TaLu₂N₃I₂ in R3m, no. 160 was studied in r²SCAN+rVV10, where its total spin moment per formula unit equals 0.00 μB.
Within r2SCAN, MoGaCuO₅ in C2/m, no. 12 is found to have a total spin moment per formula unit of 0.00 μB.
Pt4Co in I4/m was studied in PBEsol, where its total spin moment per formula unit equals 2.87 μB.
LiSbSe₂ in Pnma, no. 62 was studied in r²SCAN+rVV10, where its total spin moment per formula unit equals 0.00 μB.
NpOs2 in Fd-3m was studied in PBEsol, where its total spin moment per formula unit equals 0.00 μB.
W₂O₅I₂ in C2/c, no. 15 was studied in r²SCAN+D4, where its total spin moment per formula unit equals 0.00 μB.
Ni₄Co₂B in P4/mbm, no. 127 was studied in r2SCAN (remark: the magnetic order is undecided), where its total spin moment per formula unit equals 0.00 μB.
Within r2SCAN, Pb₂InCu in Cmcm, no. 63 is found to have a total spin moment per formula unit of 0.00 μB.
natrite (sodium carbonate) was studied in HSE06, where its total spin moment per formula unit equals 0.00 μB.
Within r²SCAN+D4, CuAgI₂ in I4̄2d, no. 122 is found to have a total spin moment per formula unit of 0.00 μB.
FeWSi in F4̄3m, no. 216 was studied in r2SCAN, where its total spin moment per formula unit equals 0.00 μB.
Within r2SCAN, IrEuRbH₆ in F4̄3m, no. 216 is found to have a total spin moment per formula unit of 7.00 μB.
Within AM05, PtMnSb in F4̄3m, no. 216 is found to have a total spin moment per formula unit of 4.01 μB.
Lu2NbO5(OH) in Pc was studied in r2SCAN, where its total spin moment per formula unit equals 0.00 μB.
Within r2SCAN, BaSrC₂O₆ in R3̄c, no. 167 is found to have a total spin moment per formula unit of 0.00 μB.
Within r2SCAN, Ag₂Pt₃ in Cmcm, no. 63 is found to have a total spin moment per formula unit of 0.00 μB.
SrBaCs₂I₆ in C2/m, no. 12 was studied in r²SCAN+rVV10, where its total spin moment per formula unit equals 0.00 μB.
cubic nickel disulfide was studied in PBEsol (remark: in its own antiferromagnetic order), where its total spin moment per formula unit equals 0.00 μB.
Al₂IrHf₆ in P6̄2m, no. 189 was studied in r2SCAN, where its total spin moment per formula unit equals 0.00 μB.
AgHoTeS in P3m1, no. 156 was studied in r²SCAN+rVV10 (remark: 4f moments left out), where its total spin moment per formula unit equals 0.00 μB.
Within r²SCAN+rVV10, Ba(OH)F·H2O in Pmm2 is found to have a total spin moment per formula unit of 0.00 μB.
β-WB in Cmcm was studied in r2SCAN, where its total spin moment per formula unit equals 0.00 μB.
Mg₂CN₂Cl₂ in P3̄m1, no. 164 was studied in r2SCAN, where its total spin moment per formula unit equals 0.00 μB.
VSn₇O₁₆ in R3̄, no. 148 was studied in r²SCANh (remark: the magnetic order is undecided), where its total spin moment per formula unit equals 1.00 μB.